Simulation summary

[DFT (r2SCAN)] FeThAsN in P4/nmm, no. 129, at 300 K: frequency below which heat is carried in 100 nm grains (50%) = 84 cm-1, frequency below which heat is carried in 100 nm grains (90%) = 423 cm-1
[DFT (r2SCAN)] SnMg2O4 in Pbam, no. 55, at 300 K: frequency below which heat is carried in 100 nm grains (50%) = 135 cm-1, frequency below which heat is carried in 100 nm grains (90%) = 339 cm-1